In2Ni2Ca in C2/m was studied in DFT (r2SCAN), where its mean Bader charge (Ca) equals 1.39 e, its mean Bader charge (Ni) equals -0.66 e and its mean Bader charge (In) equals -0.03 e. Within DFT (r2SCAN), FeCa2SrH8 in P-3m1 is found to have a mean Bader charge (Sr) of 1.55 e, a mean Bader charge (Ca) of 1.46 e, a mean Bader charge (Fe) of 0.35 e and a mean Bader charge (H) of -0.60 e. NaAm3TaO6 in R-3c was studied in DFT (r2SCAN), where its mean Bader charge (Na) equals 0.85 e, its mean Bader charge (Am) equals 1.58 e, its mean Bader charge (Ta) equals 2.75 e and its mean Bader charge (O) equals -1.39 e. Pd6Ba2As3 in P-62m was studied in DFT (r2SCAN), where its mean Bader charge (Ba) equals 1.30 e, its mean Bader charge (Pd) equals -0.25 e and its mean Bader charge (As) equals -0.36 e. Within DFT (r2SCAN), Sr5Ru4O15 in P-3c1 is found to have a mean Bader charge (Sr) of 1.65 e, a mean Bader charge (Ru) of 2.08 e and a mean Bader charge (O) of -1.10 e. Th2Ta2O9 in C2221 was studied in DFT (r2SCAN), where its mean Bader charge (Th) equals 2.83 e, its mean Bader charge (Ta) equals 3.04 e and its mean Bader charge (O) equals -1.31 e. WTe3O12 in P-1 was studied in DFT (r2SCAN), where its mean Bader charge (W) equals 3.25 e, its mean Bader charge (Te) equals 3.58 e and its mean Bader charge (O) equals -1.17 e. ZnSbF5 in C2/c was studied in DFT (r2SCAN), where its mean Bader charge (Zn) equals 1.55 e, its mean Bader charge (Sb) equals 2.27 e and its mean Bader charge (F) equals -0.76 e. MgSb2F12 in P-1 was studied in r2SCAN+rVV10, where its mean Bader charge (Mg) equals 1.81 e, its mean Bader charge (Sb) equals 3.41 e and its mean Bader charge (F) equals -0.72 e. C15H13N5O2 in Pc was studied in r2SCAN+rVV10, where its mean Bader charge (C) equals 0.25 e, its mean Bader charge (H) equals 0.16 e, its mean Bader charge (O) equals -1.22 e and its mean Bader charge (N) equals -0.67 e. Within DFT (r2SCAN), Mg5Ni6Ge in Immm is found to have a mean Bader charge (Mg) of 1.56 e, a mean Bader charge (Ni) of -1.27 e and a mean Bader charge (Ge) of -0.22 e. RbSn2VBr8 in P-1 was studied in r2SCAN+U+rVV10, where its mean Bader charge (Rb) equals 0.87 e, its mean Bader charge (Sn) equals 1.19 e, its mean Bader charge (V) equals 1.62 e and its mean Bader charge (Br) equals -0.61 e.